Computed values

Task: estimate the HSE result for Y4In3GaSe2 (Pm).
Answer: volume of the conventional unit cell 249.4 Å³ and number of formula units Z 1

Q: What does HSE give for Sr2In3GaS8 (P222)?
A: The volume of the conventional unit cell is 361.2 Å³ and the number of atoms in the cell is 14.